| Compound | Symmetry | Functional | Remark | Result |
|---|---|---|---|---|
| tetragonal ordered Hf0.75Ti0.25O2 | I-42m | DFT (PBE) | - | unit-cell volume 265.2 Å³; number of atoms in the cell 24 |
| rhombohedral TlSbTe2 | R-3m | hybrid DFT (HSE06) | - | unit-cell volume (hexagonal axes) 408.0 Å³; number of formula units Z 3; volume per atom 34.00 Å³ |
| zinc-blende ZnO | - | DFT (PBEsol) | - | unit cell volume (Z = 4) 94.74 Å³; volume per atom 11.84 Å³ |
| monoclinic CoZnGa2 intermetallic | P21/c | DFT (PBE) | - | unit cell volume (16 atoms) 255.0 Å³; volume per atom 15.94 Å³ |
| rhombohedral lead magnesium tin telluride Pb2MgSnTe4 | R3m | DFT-LDA | - | unit cell volume (hexagonal axes, Z = 3) 725.1 Å³; volume per atom 30.21 Å³ |
| Tl2SnCl6 | Fm-3m | PET-MAD-S 1.6 (machine-learned potential) | - | unit cell volume (Z = 4) 1008 Å³; volume per atom 28.01 Å³ |
| cubic ZrCu2Sn intermetallic | Fm-3m | mBEEF | - | unit cell volume (16 atoms) 260.5 Å³ |
| tetragonal copper tungsten selenide Cu2WSe4 | P-42m | r²SCAN+rVV10 | - | unit cell volume 168.2 Å³; number of formula units Z 1; volume per atom 24.03 Å³ |
| Ga2SbAs | Cmmm | DFT (PBEsol) | - | cell volume 435.1 Å³; number of formula units Z 4 |
| triclinic yttrium hafnium oxide Y2Hf5O13 | P1 | DFT (PBE) | - | cell volume V (Z = 1) 243.6 Å³ |
| rhombohedral NbWAl10 intermetallic | R-3 | DFT (PBEsol) | - | volume of the unit cell (hexagonal axes) 560.9 Å³; number of formula units Z 3; volume per atom 15.58 Å³ |
| tetragonal ordered Hf0.5Ti0.5O2 | P-421m | DFT-LDA | - | cell volume (12 atoms) 131.6 Å³ |
| tetragonal cadmium mercury oxide CdHgO2 | I-42d | hybrid DFT (HSE06) | - | unit-cell volume 271.8 Å³; number of formula units Z 4 |
| trigonal HgZn2S2Te | P3m1 | DFT (PBEsol) | - | cell volume (Z = 2) 286.5 Å³; volume per atom 23.88 Å³ |
| TiNbInC | P-3m1 | r²SCAN+SOC | - | unit-cell volume 123.2 Å³; number of atoms in the cell 8 |
| monoclinic KCdClBr2 | P21/m | DFT (PBEsol) | - | cell volume (Z = 2) 301.6 Å³ |
| monoclinic barium tin arsenide Ba4Sn2As5 | P2/m | PET-OMat-S (machine-learned potential) | - | unit cell volume (11 atoms) 359.0 Å³ |
| monoclinic magnesium silver indium sulfide Mg2AgInS4 | Cm | DFT (r2SCAN) | - | cell volume 376.1 Å³; number of atoms in the cell 16 |
| ScTiRh | P4/nmm | DFT (r2SCAN) | - | unit cell volume (Z = 2) 106.3 Å³ |
| monoclinic thallium scandium chromium sulfide Tl3Sc2CrS6 | C2/m | DFT (r2SCAN) | - | cell volume V 538.1 Å³; number of atoms in the cell 24; volume per atom 22.42 Å³ |
| cubic PdIn intermetallic | Pm-3m | RPBE | - | cell volume 37.26 Å³; number of atoms in the cell 2 |
| rhombohedral ruthenium copper bismuth oxide RuCuBi2O6 | R3 | DFT (PBEsol) | not the ground state | unit cell volume (hexagonal axes, Z = 3) 392.3 Å³ |
| WNb3S8 | P-6m2 | PBE+D3(BJ) | - | volume of the unit cell 220.4 Å³; number of atoms in the cell 12 |
| orthorhombic Cd2AlPN4 | Pmn21 | DFT (PBEsol) | - | cell volume (Z = 2) 191.5 Å³; volume per atom 11.97 Å³ |